First-principles data

[r2SCAN] ZrCuSiP [P4/nmm], (103) surface: work function = 4.2 eV
[HSE06] orthorhombic F11Np2Sr [Ibam, no. 72]: computed least direct gap = 0.36 eV